When Dy9S8F11 [Imm2] is calculated with r2SCAN+rVV10 (remark: 4f moments left out), the total magnetic moment is 0.00 μB/formula unit.
We ran N12 on DyHO2 [P21/m, No. 11] (remark: other calculations of this phase find no net moment) and found that its total magnetic moment is 5.0 μB/formula unit.